{"compound": "Cu2InO4", "space_group": "I41/a, #88", "system": "(211) facet, O-terminated, with O and InO beneath, from the bulk band edges", "method": "hybrid DFT (HSE06)", "valence band maximum below the vacuum level [eV]": 6.7}
{"compound": "HgZn2Te3", "space_group": "Cc, #9", "method": "hybrid DFT (HSE06)", "calculated E_g^dir [eV]": 1.33, "ρ [g/cc]": 6.39, "formation energy ΔE_cp relative to the most competing phases [meV atom⁻¹]": 5}
{"compound": "C7H3NO6U", "space_group": "P21/c, #14", "method": "r2SCAN+rVV10", "E above hull [meV atom⁻¹]": 199, "E_coh [eV per atom]": 5.94, "ρ [g/cc]": 3.12, "spin-orbit-corrected formation energy per atom [eV per atom]": -1.011}
{"compound": "half-Heusler VCoSb", "system": "(100) facet", "method": "r2SCAN+rVV10", "E_vac − E_F [eV]": 4.0}